DFT results

When ReAg8 (I4/mmm) is calculated with MACE-MPA-0 (machine-learned potential), the conventional cell volume (18 atoms) is 318.2 Å³. We ran LDA on Ta2CTe2 (R-3m) and found that its cell volume V (hexagonal axes, Z = 3) is 287.4 Å³ and its volume per atom is 19.16 Å³. When Lu2Os3Zn (P6_3/mmc) is calculated with r2SCAN, the unit-cell volume (12 atoms) is 206.6 Å³. We ran LDA on Rb2ReBr6 (Fm-3m) (remark: not the ground state) and found that its unit cell volume (Z = 4) is 1043 Å³. We ran optB86b-vdW on Sr2PtCu (R3m) and found that its cell volume V (hexagonal axes) is 374.2 Å³ and its number of formula units Z is 3. We ran r2SCAN on In2V3Mo6S18 (P-1) and found that its volume of the conventional unit cell is 630.8 Å³ and its number of formula units Z is 1. When MnS (I-4m2) is calculated with PBEsol, the cell volume is 76.80 Å³, the number of formula units Z is 2 and the volume per atom is 19.20 Å³. When Cs2CuInBr6 (I4/mmm) is calculated with PBE, the unit cell volume (Z = 2) is 700.9 Å³ and the volume per atom is 35.05 Å³. We ran LDA on rutile-type WO2 and found that its unit cell volume is 63.81 Å³, its number of formula units Z is 2 and its volume per atom is 10.64 Å³. When Os2Sn3 (Pbcn) is calculated with r2SCAN, the unit cell volume (40 atoms) is 770.8 Å³ and the volume per atom is 19.27 Å³. We ran LDA on MgY2Cu (P4/mmm) and found that its cell volume V (4 atoms) is 89.39 Å³ and its volume per atom is 22.35 Å³. When MgAu2O4 (P2_1/c) is calculated with r2SCAN, the cell volume V is 182.1 Å³ and the number of atoms in the cell is 14. We ran PBE on SrCuP (P6_3/mmc) and found that its conventional cell volume (Z = 2) is 127.0 Å³. When NaLi3H4Se4 (P2) is calculated with HSE06, the unit cell volume is 239.8 Å³ and the number of formula units Z is 1. When ferroelectric LiTaO3 (R3c) is calculated with r²SCAN+D3(BJ)-ATM, the volume of the unit cell (hexagonal axes) is 312.7 Å³ and the number of formula units Z is 6. We ran PBE on KFeF3 (Pm-3m) (remark: not the ground state) and found that its cell volume (5 atoms) is 71.88 Å³. We ran MACE-MPA-0 (machine-learned potential) on Sr3ZrFeRuO9 (P3m1) and found that its unit cell volume is 199.1 Å³, its number of atoms in the cell is 15 and its volume per atom is 13.27 Å³. When TiPt2Cu (I4/mmm) is calculated with r2SCAN, the conventional cell volume (8 atoms) is 113.8 Å³. When PdNi2BiIn6 (Pm) is calculated with PBEsol, the volume of the conventional unit cell (10 atoms) is 214.6 Å³ and the volume per atom is 21.46 Å³. We ran r²SCAN+U on CoSi(BO3)2 (R-3) and found that its unit cell volume (hexagonal axes) is 247.2 Å³ and its number of atoms in the cell is 30. When CoIrBeSi (F-43m) is calculated with r2SCAN, the unit cell volume (16 atoms) is 172.8 Å³ and the volume per atom is 10.80 Å³. When ScAl2N3 (P6_3mc) is calculated with r2SCAN, the unit cell volume is 140.2 Å³ and the number of atoms in the cell is 12. We ran r2SCAN on Zr8Co2Ni (C2/m) and found that its unit-cell volume (22 atoms) is 429.0 Å³ and its volume per atom is 19.50 Å³. We ran r²SCAN+rVV10 on C14H10BrNO2 (P-1) and found that its unit cell volume is 556.1 Å³, its number of atoms in the cell is 56 and its volume per atom is 9.930 Å³. We ran r2SCAN on Zr4CN3 (Cmmm) and found that its unit cell volume is 197.1 Å³ and its number of formula units Z is 2. When SrMgTiO4 (P4/nmm) is calculated with r2SCAN, the volume of the unit cell is 167.6 Å³, the number of atoms in the cell is 14 and the volume per atom is 11.97 Å³. We ran rigid-ion Morse (force field) on ZnSnO3 (R32) and found that its unit-cell volume (hexagonal axes) is 334.3 Å³ and its number of atoms in the cell is 30. When Pt5Sn (P-62m) is calculated with r2SCAN, the cell volume V (6 atoms) is 96.00 Å³. We ran PBEsol on Sc2O2S (P-3m1) and found that its volume of the conventional unit cell is 66.40 Å³ and its number of atoms in the cell is 5. We ran r2SCAN on Ca2Ni4GeSi3 (P-4m2) and found that its unit-cell volume is 152.2 Å³, its number of formula units Z is 1 and its volume per atom is 15.22 Å³. When NiMnCrO4 (Imma) is calculated with r²SCAN+U, the cell volume V is 291.2 Å³, the number of formula units Z is 4 and the volume per atom is 10.40 Å³. We ran r2SCAN on Ca15Ti15Tc2O48 (P1) and found that its cell volume V (80 atoms) is 893.6 Å³.